SrY2O4 (Pnma); HSE06; E_form: -3.44 eV per atom
hübnerite (MnO4W); r2SCAN+D3 (remark: D3 may have made this false); E_form: -2.33 eV per atom; vs observed: formation enthalpy -2.2556 eV/atom (monoclinic, 298 K)